First-principles data

Calculations on cubic Mn₄K₃F₁₂ [Im3̄m] with r²SCAN+U yield a bulk elastic modulus of 80 GPa. Calculations on trigonal B₆P₂AsSb₃ [P3m1] with GGA-PBEsol yield a bulk elastic modulus of 126 GPa. Calculations on TaNbO5 [Cm] with GGA-PBEsol yield a bulk elastic modulus of 64 GPa. With EAM (force field), we obtain for monoclinic Al₂Pt₃Co [Cm] (remark: doubtful: it relaxed to a cell whose proportions differ from the given one's by over 8%) a bulk elastic modulus of 207 GPa. Calculations on orthorhombic Mn₂TcC [Pnma] with GGA-PBEsol yield a bulk elastic modulus of 336 GPa. With r²SCAN, we obtain for orthorhombic Ga₂NiSc [Cmcm] a bulk elastic modulus of 119 GPa. Calculations on tetragonal Pd₅SiAs [P4/mmm] with MACE-MPA-0 (machine-learned potential) yield a bulk elastic modulus of 160 GPa. With r²SCAN, we obtain for cubic AlCoFeSi [F4̄3m] a bulk elastic modulus of 215 GPa. Calculations on L12 Ni₃Mn [Pm3̄m] with r²SCAN yield a bulk elastic modulus of 190 GPa. Calculations on Ag7CoF12 [P-1] with r²SCAN+U yield a bulk elastic modulus of 54 GPa. With r²SCAN, we obtain for V2Mn4Al3 [P-3m1] a bulk elastic modulus of 103 GPa. Calculations on tetragonal YBa₃B₂₄ [P4/mmm] with r²SCAN yield a bulk elastic modulus of 159 GPa.